DFT results

CdHfO3 (R3c) by HSE06 => volume of the conventional unit cell (hexagonal axes, Z = 6) 383.5 Å³, volume per atom 12.78 Å³
VSbF8 (P-1, triclinic) by r2SCAN+rVV10 => unit cell volume 280.2 Å³, number of atoms in the cell 20
MnFePt6 (P4/mmm, tetragonal) by PET-OMat-S (machine-learned potential) => volume of the unit cell (8 atoms) 120.2 Å³
SrPd2In (R-3m, rhombohedral) by LDA => cell volume (hexagonal axes) 267.4 Å³, number of formula units Z 3, volume per atom 22.28 Å³
CrMoPt6 (P-6m2, hexagonal) by HISS (remark: doubtful: the cells may be in different spin or electronic states, so their differences needn't come from the stated change) => volume of the unit cell (Z = 1) 119.8 Å³
Ba2TlNbO6 (R-3, rhombohedral) by r²SCAN => unit cell volume (hexagonal axes, Z = 3) 449.2 Å³, volume per atom 14.97 Å³
Mg3TiRh4 (R-3m, rhombohedral) by PBEsol => conventional cell volume (hexagonal axes) 346.9 Å³, number of formula units Z 3
Sr2ZnCd3Al2Si2 (C2, monoclinic) by HISS => unit cell volume 446.7 Å³, number of formula units Z 2, volume per atom 22.33 Å³
TmMn2Sn2 (I4/mmm, tetragonal) by PET-OMat-S (machine-learned potential) => unit cell volume (Z = 2) 205.0 Å³, volume per atom 20.50 Å³
PbTe (Fm-3m) by r2SCAN+rVV10 => unit-cell volume 273.3 Å³, number of atoms in the cell 8
SnCSi (P3m1, trigonal) by PBEsol => conventional cell volume (6 atoms) 101.0 Å³, volume per atom 16.83 Å³
K3Ac(BO3)2 (P-3m1, trigonal) by r²SCAN => unit cell volume (12 atoms) 197.0 Å³
In4GaP5 (R3m, rhombohedral) by MACE-MPA-0 (machine-learned potential) => unit-cell volume (hexagonal axes, 30 atoms) 768.3 Å³, volume per atom 25.61 Å³
SrAt2·2H2O (C2/c) by r²SCAN => cell volume (36 atoms) 664.6 Å³, volume per atom 18.46 Å³
K3NaAu8 (P3m1, trigonal) by PBE => volume of the conventional unit cell (12 atoms) 275.8 Å³, volume per atom 22.98 Å³
Mn2SSe (P3m1, trigonal) by PBEsol => unit-cell volume (8 atoms) 183.6 Å³
NaCrFeAs2 (I-4m2, tetragonal) by r²SCAN => conventional cell volume 189.1 Å³, number of atoms in the cell 10, volume per atom 18.91 Å³
SrFe2Se4 (I4/m, tetragonal) by SevenNet-0 (machine-learned potential) => volume of the conventional unit cell 332.0 Å³, number of atoms in the cell 14
Sc2Fe2CoAl (C2/m, monoclinic) by SevenNet-l3i5 (machine-learned potential) => unit cell volume (12 atoms) 175.5 Å³
CsPa(PO4)2 (P-3, trigonal) by r²SCAN => cell volume V 223.2 Å³, number of formula units Z 1
Ba2TcO4 (I4/mmm, tetragonal) by MACE-MPA-0 (machine-learned potential) => unit cell volume 220.8 Å³, number of atoms in the cell 14
Ti3Ru (Immm) by r²SCAN => volume of the conventional unit cell (8 atoms) 125.4 Å³
W4MnSi2 (Cmmm) by r²SCAN => cell volume V (14 atoms) 194.5 Å³
GeBi2S2Te2 (I-4m2) by PBEsol => conventional cell volume (14 atoms) 380.8 Å³
RuPdNiSi6 (P3m1) by LDA => cell volume V (Z = 1) 128.3 Å³, volume per atom 14.25 Å³
Rb3ClBr2 (P-3m1, trigonal) by WC => unit cell volume (Z = 1) 231.9 Å³, volume per atom 38.64 Å³
NiAu4Cu5 (P4/mmm) by PBEsol => volume of the unit cell (10 atoms) 135.2 Å³
Ti3VSe3Te5 (P3m1, trigonal) by rev-vdW-DF2 => volume of the unit cell (Z = 1) 297.7 Å³, volume per atom 24.81 Å³
Sc2V2O7 (P-1, triclinic) by r2SCAN+U => cell volume V (22 atoms) 280.3 Å³, volume per atom 12.74 Å³
InAlSi2Se4S2 (P1) by r2SCAN+rVV10 => unit cell volume (10 atoms) 247.0 Å³, volume per atom 24.70 Å³
Nb2W2S7Se (P3m1) by GFN1-xTB (tight binding) (remark: doubtful: it relaxed to a cell whose proportions differ from the given one's by over 8%) => volume of the conventional unit cell 201.7 Å³, number of formula units Z 1
Nb2W5 (R-3m, rhombohedral) by OFR2 => unit-cell volume (hexagonal axes) 340.5 Å³, number of atoms in the cell 21